RbPbPS4 in Pnma
functional: r²SCAN+rVV10
shear modulus: 6.5 GPa
Young's modulus: 17.6 GPa
Poisson ratio: 0.36
density: 4.06 g/cm³
hydrostatic bulk modulus: 20.7 GPa
universal anisotropy index: 5.1
measured: RbPbPS4 (phase not stated): density = 4.053 g/cm³ (153 K, X-ray density, below the 182-184 K transition)

PmAg3Te3 in R-3, neutral Te vacancy, Te-rich
functional: r²SCAN+rVV10
defect formation energy: 2.05 eV

ordered ZnSe0.5S0.5 in R3m, no. 160, (11-20) surface
functional: r2SCAN
surface ionization energy: 6.07 eV

tetragonal BiOF(001)/orthorhombic Bi2SiO5(100) heterointerface
functional: r²SCAN+rVV10 with HSE06 band edges
valence offset (film less substrate): -0.0656 eV
conduction offset (film less substrate): 0.400 eV

Ba1 Pt6 Si4 in P1, no. 1
functional: r2SCAN
volume: 18.6 Å³ per atom

C14H14N4O6 in P-1, -1.5% uniaxial strain along [100]
functional: rVV10
calculated smallest direct gap: 1.797 eV

As1 Ga4 N2 Sb1 in Pmm2, no. 25
functional: r2SCAN
density: 5.694 g/cm³
mean distance to the nearest neighbour: 2.157 Å
lattice constant a: 3.197 Å
lattice constant b: 8.281 Å
lattice constant c: 5.547 Å
mean distance from the Ga site to its 2 nearest neighbours: 2.070 Å

Ni1 P3 Si2 in Imm2, no. 44
functional: r2SCAN
lowest optical phonon at the zone centre (negative if imaginary): 142.5 cm⁻¹

Al2 Ba1 O14 P4 in P-1, no. 2, oxygen-site carbon (CO), site 2i at 0.23 0.64 0.98
functional: r²SCAN with HSE06 band edges
zero phonon line (electron capture at charge +1): 3.83 eV
relaxation energy (electron capture at charge +1): 1.44 eV
mean phonon energy (electron capture at charge +1): 97 meV
lower bound on the Huang Rhys factor (electron capture at charge +1): 14.9
classical barrier to nonradiative capture (electron capture at charge +1): 1.00 eV
emission peak if radiative (electron capture at charge +1): 2.40 eV

MgAuGa2 in Cmcm
functional: r2SCAN
states at Fermi level with spin-orbit coupling: 0.28 per eV per atom

ZrIrGe in P-62m
functional: r2SCAN
volume: 16.7 Å³ per atom

In1 Ir2 Mg8 in C2/m, no. 12
functional: r2SCAN
volume: 20.9 Å³ per atom

Au3 Mg1 Sr3 in C2/m, no. 12, (10-1) surface
functional: r2SCAN
work function: 2.79 eV

Ge3 Ti2 in Cmce, no. 64
functional: r2SCAN
permittivity at 633 nm (ε1): 1.2
permittivity at 633 nm (ε2): 24

O in C2/m, no. 12, at 1.5 GPa
functional: rev-vdW-DF2
calculated band gap: 0.96 eV

As1 Cs3 Ge1 Se5 in P21/c, no. 14
functional: r²SCAN+rVV10
hole mass (along b): 6.6 m_e
hole mass (at 23° from [10−1]): 11 m_e
hole mass (at 27° from [101]): 14 m_e

alpha-As2Te3
functional: diffusion Monte Carlo on cohesion (with LDA's fixed nodes, against r²SCAN+rVV10)
correction by diffusion Monte Carlo to the cohesive energy: -0.14 eV per atom

Ca1 Se6 Sn5 in C2/m, no. 12
functional: r²SCAN with spin–orbit coupling
remark: The undoped crystal's own electrons and holes change the coefficient by 10 μV/K or more up to 10¹⁹ per cm³ at 600 K and up to 10¹⁹ at 900 K, and the second set's often at heavier doping and lower temperature too. Those values hang on the gap, and on giving electrons and holes the same relaxation time. r2SCAN usually makes a gap too narrow. HSE06 gives these bands a gap of 0.35 eV
undoped Seebeck coefficient with scattering by density of states (300 K): 28 μV/K
undoped Seebeck coefficient with scattering by density of states (600 K): 30 μV/K
undoped Seebeck coefficient with scattering by density of states (900 K): 14 μV/K

Ag1 Ba1 S2 Sc1 Se1 in Cmcm, no. 63, silver-site magnesium (MgAg), 1 in 6
functional: PBEsol
remark: doubtful
substitution energy: -1.28 eV

Al1 V2 Zn1 in P4/mmm, no. 123
functional: r2SCAN
interband ε2 (3 eV): 20
interband ε2 (5 eV): 7.2

SrTeS3 in Pna21, at 300 K
functional: r²SCAN+rVV10
cubic forces at classical thermal displacements percent of harmonic: 20
four phonon percent of heat carrying phonons scattering: 21
tunnelling percent of conductivity: 35

V5Zn in C2/m
functional: r2SCAN
reflectance (450 nm): 55 %
reflectance (550 nm): 55 %
reflectance (633 nm): 59 %
reflectance (650 nm): 60 %

Ba2 H6 Mg1 in Fm-3m, no. 225, (111) surface, 9.2 Å film
functional: HSE06
calculated smallest direct gap: 3.821 eV

Co4 Ga1 Mn2 Si1 in R-3m, no. 166, (0001) surface, Ga termination above Co
functional: r2SCAN
work function: 4.68 eV